When monoclinic Zr3Zn4Al2 in C2/m, #12 is calculated with r2SCAN, the energy above the convex hull is 12 meV/atom, the cohesive energy (E_coh) is 3.81 eV per atom, the DOS at E_F is 0.42 per eV per atom, the bare electronic specific heat coefficient γ is 8.82 mJ/(mol K²) and the density is 6.28 g/cc. When tetragonal Ti3Fe4Zn in P4/mmm, #123 is calculated with r2SCAN, the energy above the convex hull is 116 meV/atom, the cohesive energy (E_coh) is 4.39 eV per atom, the DOS at E_F is 0.50 per eV per atom, the bare electronic specific heat coefficient γ is 9.52 mJ/(mol K²) and the density is 6.66 g/cc.